Simulation summary

[r2SCAN+DMFT at 600 K with a fixed double counting] hexagonal NbFe₂ (space group P6₂22), double counting: fixed, bands: r2scan, kelvin: 600: smaller of the magnetic-ion shares of the valence and conduction band edge states in DMFT, taken as 0 when no gap exists or a wide band sets it = 0.00 %
[r2SCAN+DMFT at 600 K] paramontroseite vanadium dioxide: smaller of the magnetic-ion shares of the valence and conduction band edge states in DMFT, taken as 0 when no gap exists or a wide band sets it = 0.00 %